DFT results

Formula & Symmetry & Case & experimental value & Method & Remark & Result \\
\hline
Na3TaSSe3 & R3m, rhombohedral & - & - & DFT (r2SCAN) & - & lowest zone-center optical phonon frequency (negative if imaginary) 34.35 cm^-1; average ε_∞ 2.388; mean long-wavelength refractive index 1.545; optical birefringence (extraordinary minus ordinary) -0.021 \\
Ba2GaZrTe5 & Cmc21 & - & - & r2SCAN+rVV10 & - & elastic modulus c44 12.6 GPa; elastic modulus c55 31.7 GPa; elastic modulus c66 22.2 GPa \\
Ga4SiO8 & C2/m, monoclinic & antisite silicon on the gallium sublattice, crystallographic site 4i, (x, y, z) = (0.46, 0, 0.28) & - & DD-RSH-CAM & - & (1+/0) donor level above the valence band 6.28 eV; donor ionization energy (1+/0) 0.04 eV \\
Sr2Ga7Si & P-4m2 & - & - & DFT (r2SCAN) & - & electric field gradient V_zz at Sr 1.24 ×10²¹ V/m²; (V_xx − V_yy)/V_zz at the Sr site 0.29; Sr quadrupolar coupling constant C_Q (absolute value) 9.16 MHz; max. NQR freq. (Sr) 1.52 MHz; electric field gradient V_zz at Si -3.86 ×10²¹ V/m²; (V_xx − V_yy)/V_zz at the Si site 0.00 \\
SnO2 & Fd-3m & (001) surface, 8.9 Å film & bulk SnO2 (P42/mnm): band gap 3.6 eV (bulk) & HSE06@PBE & - & calculated minimum direct band gap 2.665 eV \\
ZrPtIn5 & P4/mmm, tetragonal & - & - & DFT (r2SCAN) & - & electric field gradient V_zz at Zr -2.22 ×10²¹ V/m²; (V_xx − V_yy)/V_zz at the Zr site 0.00; Zr quadrupolar coupling constant C_Q (absolute value) 9.46 MHz; max. NQR freq. (Zr) 2.84 MHz \\
LaAgSb2 & P4/nmm & - & - & r2SCAN+SOC & The undoped crystal's own electrons and holes change the coefficient by 10 μV/K or more up to 10²¹ per cm³ at 300 K, up to 10²¹ at 600 K and up to 10²¹ at 900 K, and the second set's often at heavier doping and lower temperature too. Those values, of which some even have their sign reversed, hang on the overlap, and on giving electrons and holes the same relaxation time. r2SCAN can close a real gap & intrinsic S at T = 900 K (DOS scattering model) -65 μV K⁻¹ \\
Ca2GaGeN & P21/m & holes & - & r2SCAN+SOC & The undoped crystal's own electrons and holes change the coefficient by 10 μV/K or more up to 10¹⁹ per cm³ at 300 K, up to 10¹⁹ at 600 K and up to 10²⁰ at 900 K, and the second set's often at heavier doping and lower temperature too. Those values hang on the gap, and on giving electrons and holes the same relaxation time. r2SCAN usually makes a gap too narrow. HSE06 gives these bands a gap of 0.42 eV & thermoelectric power (TEP) at room temperature with doping of 1e+18 per cubic centimetre 157 μV K⁻¹; thermoelectric power (TEP) at room temperature with doping of 1e+19 per cubic centimetre 190 μV K⁻¹; thermoelectric power (TEP) at room temperature with doping of 1e+20 per cubic centimetre 70 μV K⁻¹ \\